Computed values

Formula  Symmetry  Method  Refractive index at 589 nm (along a)  Refractive index at 589 nm (along b)  Refractive index at 589 nm (along c)
Y3CmV4O16  C222  r²SCAN shifted to the HSE06 gap  2.17  2.00  2.00